DFT results

With DFT-r2SCAN, we obtain for the calcium nickel phosphide CaNi3P2 (C2/m, monoclinic) an energy above the ground-state hull of 36 meV atom⁻¹, a cohesive energy of 4.60 eV atom⁻¹, a Fermi-level density of states of 0.52 per eV per atom, a γ_bare of 7.32 mJ/(mol K²) and a crystallographic density D_x of 5.62 g/cm³.

Calculations on the calcium lanthanum copper silicide CaLaCuSi3 (Fmmm, orthorhombic) with DFT-r2SCAN yield an energy above the ground-state hull of 1 meV atom⁻¹, a cohesive energy of 4.67 eV atom⁻¹, a Fermi-level density of states of 0.40 per eV per atom, a γ_bare of 5.58 mJ/(mol K²) and a crystallographic density D_x of 4.34 g/cm³.

With DFT-r2SCAN, we obtain for the copper gallium germanide Cu8GaGe2 (Immm, orthorhombic) an energy above the ground-state hull of 57 meV atom⁻¹, a cohesive energy of 3.78 eV atom⁻¹, a Fermi-level density of states of 0.27 per eV per atom, a γ_bare of 6.9 mJ/(mol K²) and a crystallographic density D_x of 8.49 g/cm³.

Calculations on intermetallic MgNi4In (F-43m, cubic) with DFT-r2SCAN yield an energy above the ground-state hull of 25 meV atom⁻¹, a cohesive energy of 3.92 eV atom⁻¹, a Fermi-level density of states of 0.89 per eV per atom, a γ_bare of 12.66 mJ/(mol K²) and a crystallographic density D_x of 7.89 g/cm³.

Calculations on Cr2Fe (P-1) with DFT-r2SCAN yield an energy above the ground-state hull of 263 meV atom⁻¹, a cohesive energy of 3.62 eV atom⁻¹, a Fermi-level density of states of 0.55 per eV per atom, a γ_bare of 3.90 mJ/(mol K²) and a crystallographic density D_x of 6.86 g/cm³.

Calculations on PdPt2Sn6 (P-3m1) with DFT-r2SCAN yield an energy above the ground-state hull of 1 meV atom⁻¹, a cohesive energy of 4.30 eV atom⁻¹, a Fermi-level density of states of 0.28 per eV per atom, a γ_bare of 6.03 mJ/(mol K²), a crystallographic density D_x of 9.84 g/cm³ and an energy of formation including the spin-orbit interaction of -0.388 eV atom⁻¹.

With DFT-r2SCAN, we obtain for intermetallic ZrNiIrIn (F-43m, cubic) an energy above the ground-state hull of 29 meV atom⁻¹, a cohesive energy of 5.54 eV atom⁻¹, a Fermi-level density of states of 0.16 per eV per atom, a γ_bare of 1.52 mJ/(mol K²), a crystallographic density D_x of 11.49 g/cm³ and an energy of formation including the spin-orbit interaction of -0.564 eV atom⁻¹.

Calculations on the calcium gold zinc phosphide Ca2AuZn2P3 (P6_3/mmc, hexagonal) with DFT-r2SCAN yield an energy above the ground-state hull of 23 meV atom⁻¹, a cohesive energy of 3.47 eV atom⁻¹, a Fermi-level density of states of 0.06 per eV per atom, a γ_bare of 1.20 mJ/(mol K²), a crystallographic density D_x of 5.22 g/cm³ and an energy of formation including the spin-orbit interaction of -0.894 eV atom⁻¹.

With DFT-r2SCAN, we obtain for MgAg7Zn4 (P-1) an energy above the ground-state hull of 21 meV atom⁻¹, a cohesive energy of 2.36 eV atom⁻¹, a Fermi-level density of states of 0.24 per eV per atom, a γ_bare of 6.8 mJ/(mol K²) and a crystallographic density D_x of 8.86 g/cm³.

Calculations on Cu2ScF8 (C2/m) with DFT-r2SCAN yield an energy above the ground-state hull of 44 meV atom⁻¹, a cohesive energy of 4.32 eV atom⁻¹, a Fermi-level density of states of 0.09 per eV per atom, a γ_bare of 2.3 mJ/(mol K²) and a crystallographic density D_x of 4.13 g/cm³.

With DFT-r2SCAN, we obtain for ZrV2Al4 (I4/mmm) an energy above the ground-state hull of 0.0 meV atom⁻¹, a cohesive energy of 4.67 eV atom⁻¹, a Fermi-level density of states of 0.26 per eV per atom, a γ_bare of 4.20 mJ/(mol K²) and a crystallographic density D_x of 4.46 g/cm³.

With DFT-r2SCAN, we obtain for SrLaSn2 (Pmc21) an energy above the ground-state hull of 43 meV atom⁻¹, a cohesive energy of 3.88 eV atom⁻¹, a Fermi-level density of states of 0.62 per eV per atom, a γ_bare of 5.84 mJ/(mol K²), a crystallographic density D_x of 5.80 g/cm³ and an energy of formation including the spin-orbit interaction of -0.817 eV atom⁻¹.

With DFT-r2SCAN, we obtain for Hf2ZrAgN (P4/mmm) an energy above the ground-state hull of 82 meV atom⁻¹, a cohesive energy of 6.00 eV atom⁻¹, a Fermi-level density of states of 0.43 per eV per atom, a γ_bare of 5.05 mJ/(mol K²), a crystallographic density D_x of 10.93 g/cm³ and an energy of formation including the spin-orbit interaction of -0.787 eV atom⁻¹.

With DFT-r2SCAN, we obtain for intermetallic Ag4AuGa4 (I4/mmm, tetragonal) an energy above the ground-state hull of 106 meV atom⁻¹, a cohesive energy of 2.90 eV atom⁻¹, a Fermi-level density of states of 0.31 per eV per atom, a γ_bare of 6.57 mJ/(mol K²), a crystallographic density D_x of 9.82 g/cm³ and an energy of formation including the spin-orbit interaction of 0.023 eV atom⁻¹.

With DFT-r2SCAN, we obtain for V4SiC2P (P-6m2) an energy above the ground-state hull of 32 meV atom⁻¹, a cohesive energy of 5.92 eV atom⁻¹, a Fermi-level density of states of 0.56 per eV per atom, a γ_bare of 10.48 mJ/(mol K²) and a crystallographic density D_x of 5.35 g/cm³.

Calculations on intermetallic Sc6MnCo5 (Immm, orthorhombic) with DFT-r2SCAN yield an energy above the ground-state hull of 13 meV atom⁻¹, a cohesive energy of 4.50 eV atom⁻¹, a Fermi-level density of states of 0.37 per eV per atom, a γ_bare of 10.4 mJ/(mol K²) and a crystallographic density D_x of 5.33 g/cm³.